{"formula": "CdInSbTe", "sg": "R3m", "xc": "r2SCAN+rVV10", "cell volume (hexagonal axes, 24 atoms) [Å³]": 832.6}
{"formula": "LiSrFeF6", "sg": "P-31c, no. 163", "xc": "r2SCAN+U", "volume of the conventional unit cell [Å³]": 242.8, "number of formula units Z": 2, "volume per atom [Å³]": 13.49}
{"formula": "delta′-NbN", "sg": "P63/mmc, no. 194", "xc": "PBEsol", "unit cell volume (4 atoms) [Å³]": 41.69}
{"formula": "GdPd", "sg": "Cmcm, no. 63", "xc": "rVV10", "unit cell volume [Å³]": 188.3, "number of formula units Z": 4, "volume per atom [Å³]": 23.54}
{"formula": "Ni3SiGe3", "sg": "Cm", "xc": "PBEsol", "cell volume V (14 atoms) [Å³]": 193.3}
{"formula": "Sc3As2", "sg": "R-3m, no. 166", "xc": "vdW-DF3-opt2", "cell volume (hexagonal axes) [Å³]": 335.5, "number of atoms in the cell": 15}
{"formula": "Ti2NiGa2", "sg": "P4/mbm", "xc": "r2SCAN", "volume of the unit cell [Å³]": 148.8, "number of atoms in the cell": 10}
{"formula": "SiGeO4", "sg": "P63mc, no. 186", "xc": "PBEsol", "unit-cell volume [Å³]": 231.9, "number of formula units Z": 2}
{"formula": "TiBi2RuO6", "sg": "R3, no. 146", "xc": "optPBE-vdW", "volume of the unit cell (hexagonal axes, Z = 3) [Å³]": 375.7}
{"formula": "CuGaSeS", "sg": "P4/mmm, no. 123", "xc": "SevenNet-0 (machine-learned potential)", "unit-cell volume (Z = 1) [Å³]": 70.58}
{"formula": "TaMn2B4", "sg": "Immm, no. 71", "xc": "r2SCAN", "volume of the unit cell [Å³]": 123.3, "number of atoms in the cell": 14, "volume per atom [Å³]": 8.810}
{"formula": "ScPb2TaO6", "sg": "Pmm2", "xc": "PBEsol", "conventional cell volume [Å³]": 135.7, "number of formula units Z": 1}
{"formula": "MgZnHg4Se6", "sg": "Cm, no. 8", "xc": "HSE06", "cell volume V (Z = 2) [Å³]": 664.9}
{"formula": "ST12 Ge", "xc": "GAM", "conventional cell volume [Å³]": 277.5, "number of atoms in the cell": 12}
{"formula": "bcc Hg", "xc": "r2SCAN", "conventional cell volume (2 atoms) [Å³]": 54.02}
{"formula": "La2Y4Li5Cd", "sg": "I4/mmm, no. 139", "xc": "SevenNet-l3i5 (machine-learned potential)", "volume of the unit cell [Å³]": 653.6, "number of atoms in the cell": 24}
{"formula": "Cu8Ga7SbO16", "sg": "P1, no. 1", "xc": "r2SCAN", "unit-cell volume [Å³]": 384.0, "number of formula units Z": 1}
{"formula": "Y2ZrInN", "sg": "P4/mmm, no. 123", "xc": "r2SCAN+rVV10", "unit cell volume [Å³]": 103.3, "number of atoms in the cell": 5}
{"formula": "CsFe(SeO4)2", "sg": "P-3m1, no. 164", "xc": "r2SCAN+U", "unit cell volume (12 atoms) [Å³]": 217.0}
{"formula": "α-WC", "xc": "PBEsol", "unit cell volume (Z = 1) [Å³]": 20.71}
{"formula": "Mn4Co4Si3Sn", "sg": "Pm, no. 6", "xc": "PBE", "unit cell volume [Å³]": 154.4, "number of formula units Z": 1, "volume per atom [Å³]": 12.87}
{"formula": "SbPH3Cl3", "sg": "P21/m, no. 11", "xc": "r2SCAN+D4", "cell volume V [Å³]": 341.6, "number of formula units Z": 2}
{"formula": "Li2TlAsS4", "sg": "I-42m, no. 121", "xc": "PBEsol", "unit cell volume [Å³]": 346.5, "number of formula units Z": 2}
{"formula": "SnSO", "sg": "P213, no. 198", "xc": "LDA", "volume of the unit cell [Å³]": 188.4, "number of atoms in the cell": 12}